TiSe₂O₆ (No. 14) | MACE-MPA-0 (machine-learned potential) | volume of the unit cell 272.8 Å³ | number of atoms in the cell 18
Ba₂IrZnO₆ (No. 225) | DFT (r2SCAN) (remark: not the ground state) | unit cell volume (Z = 4) 530.6 Å³
hilgardite-type Pb₂B₅O₉I | DFT (r2SCAN) | unit cell volume (68 atoms) 890.1 Å³
Mg₃S₂Se (No. 8) | DFT (LDA) | cell volume (Z = 4) 566.5 Å³
C₃₀H₂₄N₄ (No. 2) | r2SCAN+rVV10 | unit-cell volume (58 atoms) 548.1 Å³
PdInF5 (C2/c) | DFT (r2SCAN) | unit cell volume (Z = 4) 418.6 Å³
ordered AgGaS₀.₅Se₁.₅ (No. 5) | DFT (r2SCAN) | unit cell volume (16 atoms) 382.4 Å³
Na₅AuBr₄ (No. 12) | PET-MAD-S 1.6 (machine-learned potential) | unit cell volume (20 atoms) 526.9 Å³
Zn2In2RhVO9 (Cm) | hybrid DFT (HSE06) | volume of the conventional unit cell (30 atoms) 340.8 Å³
Kr (No. 229) | PET-MAD-S 1.6+D3(BJ) (machine-learned potential) | cell volume (2 atoms) 96.86 Å³
MoRu₃Ga₂ (No. 164) | DFT (r2SCAN) | unit cell volume 83.70 Å³ | number of formula units Z 1 | volume per atom 13.95 Å³
zinc-blende BP (No. 216) | DFT (PBE) | cell volume V 93.96 Å³ | number of atoms in the cell 8
(H₃O)Cl·H₂O (No. 6) | optB86b-vdW | cell volume (Z = 1) 85.12 Å³
HgZnSe₂ (No. 122) | hybrid DFT (HSE06) | volume of the unit cell 416.7 Å³ | number of formula units Z 4
Hf2Au3Cu (P4mm) | MACE-MPA-0 (machine-learned potential) | unit cell volume 107.1 Å³ | number of formula units Z 1
Cd₂In₂Se₅ (No. 4) | r2SCAN+rVV10 | unit cell volume (18 atoms) 510.7 Å³ | volume per atom 28.37 Å³
Ca₂CrNbO₆ (No. 14) | hybrid DFT (HSE06) (remark: not the ground state) | unit cell volume (20 atoms) 228.2 Å³
WTa2Al8 (C2/m) | PET-MAD-S 1.6 (machine-learned potential) | cell volume 339.4 Å³ | number of atoms in the cell 22
Li₅AsO (No. 216) | PET-OMat-S (machine-learned potential) | volume of the conventional unit cell 432.3 Å³ | number of formula units Z 4
TiTaWAl₉ (No. 42) | PET-OMat-S (machine-learned potential) | volume of the conventional unit cell (Z = 4) 748.6 Å³
Li7Rh (Cmm2) | DFT (r2SCAN) | conventional cell volume (16 atoms) 258.1 Å³ | volume per atom 16.13 Å³
BiNbSe₄ (No. 8) | SCAN | unit cell volume (12 atoms) 325.8 Å³ | volume per atom 27.15 Å³
NiAs₂ (No. 225) | PET-OMat-S (machine-learned potential) | unit cell volume (12 atoms) 203.7 Å³
AlTeF (No. 2) | PET-MAD-S 1.6+D3(BJ) (machine-learned potential) | unit cell volume 135.7 Å³ | number of formula units Z 2